First-principles data

C10H8O6Zn [C2/c], (111) surface, ending in H (out of HC2) over H (out of H2C2), HC (out of ZnHCO3), H, H, HO, C, ZnO3 (out of ZnHCO3), HC2 (out of H2C2), 2 C (out of HC2) and HO2 by r2SCAN+rVV10 => unoccupied surface-state depth (E_c − E_ss) 0.20 eV, average surface stress (f_xx + f_yy)/2 (positive in tension) -0.3 N/m
MnCrF4 [P2_1/c, #14], (010)-oriented surface, top layer F, then F and MnCr by r2SCAN+U => unoccupied surface-state depth (E_c − E_ss) 0.25 eV, average surface stress (f_xx + f_yy)/2 (positive in tension) 1.9 N/m
Rb3BP2 [C2/c], (001) surface, ending in Rb over P by r2SCAN+rVV10 => unoccupied surface-state depth (E_c − E_ss) 0.49 eV, average surface stress (f_xx + f_yy)/2 (positive in tension) 0.2 N/m
BiGaTeO6 [P312], (11-20) surface, ending in 2 O over O by r2SCAN => unoccupied surface-state depth (E_c − E_ss) 0.49 eV, average surface stress (f_xx + f_yy)/2 (positive in tension) 0.8 N/m
ScNbCo2Bi2 [Pmn2_1, #31], (010)-oriented surface, top layer ScBi, then Co by r2SCAN => unoccupied surface-state depth (E_c − E_ss) 0.51 eV, average surface stress (f_xx + f_yy)/2 (positive in tension) 1.2 N/m
Sn5O2(PO4)2 [P-1], (110) surface, ending in O over Sn by r2SCAN => unoccupied surface-state depth (E_c − E_ss) 0.25 eV, average surface stress (f_xx + f_yy)/2 (positive in tension) -0.2 N/m